Simulation summary

Na2Po (Fm-3m)
functional: DFT-r2SCAN
ε_∞ (r2SCAN): 4.55

Cr1 H1 O5 Tl1 Zn1 (Pnma, No. 62)
functional: DFT-r2SCAN
ε_∞ (r2SCAN): 5.07

MgF2·5H2O (C2/c)
functional: DFT-r2SCAN
ε_∞ (r2SCAN): 1.96

Li1 Sb1 Zn1 (F-43m, No. 216)
functional: DFT-r2SCAN
ε_∞ (r2SCAN): 14.59

Cu3 Se3 Y1 (R-3, No. 148)
functional: DFT-r2SCAN
ε_∞ (r2SCAN): 9.80

Bi1 S3 Si1 (R-3, No. 148)
functional: DFT-r2SCAN
ε_∞ (r2SCAN): 7.87

Ag1 S2 Y1 (Pnma, No. 62)
functional: DFT-r2SCAN
ε_∞ (r2SCAN): 6.28

Li2CdSe2 (R3m)
functional: DFT-r2SCAN
ε_∞ (r2SCAN): 4.90

vacancy-ordered double perovskite Cs2HfBr6 (Fm-3m, No. 225)
functional: DFT-r2SCAN
ε_∞ (r2SCAN): 3.14

Tl2CdSnSe4 (I-42m)
functional: DFT-r2SCAN
ε_∞ (r2SCAN): 8.49

In2 Se2 Te1 (P6_1, No. 169)
functional: DFT-r2SCAN
ε_∞ (r2SCAN): 7.44

Bi1 I1 Se1 (P3m1, No. 156)
functional: DFT-r2SCAN
ε_∞ (r2SCAN): 10.26